Ag2 Al4 Cu1 (space group Cm) / DFT (PBEsol) / unit cell volume (Z = 2) 216.3 Å³
Fe1 S4 Ta1 (space group Cmmm) / MACE-MPA-0 (machine-learned potential) / unit-cell volume 213.2 Å³ / number of atoms in the cell 12
Cl6 Cs1 Mo1 Na1 (space group P312) / HSE06 hybrid DFT / conventional cell volume (Z = 1) 314.1 Å³ / volume per atom 34.90 Å³
Al1 La2 O6 Y1 (space group C2/m) / MACE-MPA-0 (machine-learned potential) / cell volume V 265.4 Å³ / number of formula units Z 2